Simulation summary

At the DFT-LDA level, SrGaN in P4/nmm shows a cell volume V (6 atoms) of 106.3 Å³.
At the MACE-MPA-0 (machine-learned potential) level, rhombohedral Hf2 N3 Ti2 in #160 shows a cell volume V (hexagonal axes, Z = 3) of 253.0 Å³.
At the r2SCAN+U level, orthorhombic lithium chromate(V) in #31 shows a cell volume V of 166.1 Å³ and a number of formula units Z of 2.
According to Stillinger-Weber (force field), Hg6S3Se2Te in R3m has a cell volume V (hexagonal axes) of 983.8 Å³ and a number of atoms in the cell of 36.
At the r2SCAN meta-GGA level, monoclinic cobalt niobate in #12 shows a cell volume V (Z = 2) of 220.3 Å³ and a volume per atom of 12.24 Å³.
At the r2SCAN meta-GGA level, tetragonal In4 Ir1 Y5 in #123 shows a cell volume V (Z = 1) of 251.9 Å³.
At the r2SCAN meta-GGA level, Ba3LaBi2 in Immm shows a cell volume V (Z = 2) of 513.0 Å³.
At the r2SCAN meta-GGA level, tetragonal P2 Pd2 Zr1 in #139 shows a cell volume V of 154.1 Å³ and a number of formula units Z of 2.
According to DFT (PBEsol), monoclinic Ag1 In1 O1 in #15 has a cell volume V of 454.5 Å³, a number of atoms in the cell of 24 and a volume per atom of 18.94 Å³.
According to TPSS, tetragonal Hf2 Ru1 Ti1 in #123 has a cell volume V (Z = 1) of 72.33 Å³.
At the r2SCAN meta-GGA level, tetragonal N6 Ti5 Zr1 in #123 shows a cell volume V of 120.1 Å³, a number of atoms in the cell of 12 and a volume per atom of 10.00 Å³.
According to r2SCAN meta-GGA, NaCu4S4 in P-3m1 has a cell volume V (9 atoms) of 155.3 Å³.
According to PET-OMAD-S+D3(BJ) (machine-learned potential), orthorhombic Mo1 S1 Se3 W1 in #31 has a cell volume V (12 atoms) of 218.2 Å³.
At the DFT (PBEsol) level, Y3LuNi4Sb4 in P-43m shows a cell volume V of 243.9 Å³ and a number of atoms in the cell of 12.
At the r2SCAN meta-GGA level, rhombohedral I5 K1 Na4 in #166 shows a cell volume V (hexagonal axes) of 1072 Å³ and a number of formula units Z of 3.
At the HSE06+D3 level, triclinic O40 Pd8 Se15 Sn1 in #1 shows a cell volume V of 897.3 Å³ and a number of formula units Z of 1.
At the DFT-LDA level, hexagonal Au2 Ba1 Pd3 in #191 shows a cell volume V of 115.8 Å³ and a number of formula units Z of 1.
At the r2SCAN meta-GGA level, hexagonal Be4 Fe1 Ti1 in #187 shows a cell volume V (Z = 1) of 61.68 Å³.
At the DFT (PBEsol) level, orthorhombic Co1 Mo1 Ru1 in #38 shows a cell volume V of 153.9 Å³, a number of formula units Z of 4 and a volume per atom of 12.82 Å³.
According to RPBE, Ti2ZnN2 in P4mm has a cell volume V (5 atoms) of 78.46 Å³.
According to DFT (PBE), Ga3AlAs4 in P-4m2 has a cell volume V of 189.2 Å³ and a number of formula units Z of 1.
According to HSE06+D3, orthorhombic Cd1 P1 Sb1 in #24 has a cell volume V (Z = 4) of 296.0 Å³.
According to r2SCAN+SOC, monoclinic Al1 B2 Ga1 P4 in #6 has a cell volume V of 127.5 Å³ and a number of atoms in the cell of 8.
At the DFT (PBE) level, monoclinic Ge1 Ir3 Pd1 Si3 in #6 shows a cell volume V of 120.4 Å³, a number of formula units Z of 1 and a volume per atom of 15.04 Å³.